Crystal; Symmetry; Theory; Result
perovskite barium tin oxide; -; BLYP; conventional cell volume (5 atoms) 76.31 Å³
Cu2ZnSiSe2S2; Pmn2_1, #31; r²SCAN; "conventional cell volume 311.4 Å³; number of atoms in the cell 16"
Mg7Al; P-6m2, #187; r²SCAN; conventional cell volume (8 atoms) 172.6 Å³
Sr4Ge4SeS7; P21; r2SCAN+rVV10; "conventional cell volume 765.4 Å³; number of atoms in the cell 32"
TaMoPt2; Pmm2, #25; r²SCAN; "conventional cell volume 62.52 Å³; number of formula units Z 1"
tetragonal nickel(II) chromite; -; r2SCAN+U; "conventional cell volume 289.2 Å³; number of atoms in the cell 28"
Sr2Ir2GaSi; P4mm, #99; PET-MAD-S 1.6 (machine-learned potential); "conventional cell volume 140.3 Å³; number of atoms in the cell 6"
MoRu2RhAl2; P4mm; r²SCAN; "conventional cell volume 82.14 Å³; number of atoms in the cell 6; volume per atom 13.69 Å³"
Ba6Co5NbO17; P1, #1; r2SCAN+U; conventional cell volume (29 atoms) 401.1 Å³
Ge2Sc2Te5; Cm, #8; GGA-PBE; conventional cell volume (Z = 2) 531.0 Å³
bcc scandium; -; GGA-PBE; conventional cell volume (2 atoms) 49.71 Å³
sillimanite (Al2SiO5); Pnma, #62; rigid-ion Morse (force field); conventional cell volume (32 atoms) 321.0 Å³
hexagonal-diamond Ge; P63/mmc; revPBE; conventional cell volume (4 atoms) 97.60 Å³
Li5Sn2; R-3m, #166; GGA-PBE; conventional cell volume (hexagonal axes, Z = 3) 380.9 Å³
LuSc7Cr8Te8O48; P-1, #2; r2SCAN+U; "conventional cell volume 812.9 Å³; number of formula units Z 1"
GaP; R-3m; GFN1-xTB (tight binding); conventional cell volume (hexagonal axes, Z = 6) 282.7 Å³